Simulation summary

crystal  space group  method  result
FeSb4O12  P1  r2SCAN+U  C11 202 GPa; C12 95.1 GPa; C13 37.7 GPa; C22 224 GPa; C23 53.9 GPa; C33 287 GPa
sodium thallium sulfide (NaTlS2)  R-3m  r2SCAN  C11 80.8 GPa; C12 46.7 GPa; C13 24.7 GPa; C33 67.3 GPa; C44 22.2 GPa; C14 -4.1 GPa
calcium zinc fluoride (CaZn3F8)  Cm  r2SCAN  C46 1.1 GPa
yttrium nickel chromium oxide (Y4NiCr3O12)  P-1  r2SCAN+U  C45 1.5 GPa; C46 -0.6 GPa; C56 -1.6 GPa